Calculated properties

Task: estimate the r2SCAN+rVV10 result for amorphous Al65Si35 oxynitride with 37% N (remark: a learned potential made the glass; this method failed its lab check; its conductivities tend to be low).
Answer: harmonic Allen-Feldman heat conductivity at 300 K 1.36 W/m·K and thermal diffusivity coefficient at 300 K 0.601 mm²/s

Task: estimate the r2SCAN+rVV10 result for 57.5Al2O3–25.2SiO2–17.3TiO2 glass (mol%) (remark: a learned potential made the glass; this method failed its lab check; its conductivities tend to be low).
Answer: harmonic Allen-Feldman heat conductivity at 300 K 1.27 W/m·K and thermal diffusivity coefficient at 300 K 0.544 mm²/s